Simulation summary

compound  space group  functional  main component V_zz of the EFG tensor at Sr [×10²¹ V/m²]  quadrupole asymmetry parameter for strontium  magnitude of e²qQ/h at the Sr site [MHz]  highest ν_NQR(Sr) [MHz]
Sr2NiCu3Sb4  P-4m2  DFT-r2SCAN  1.19  0.74  8.75  1.39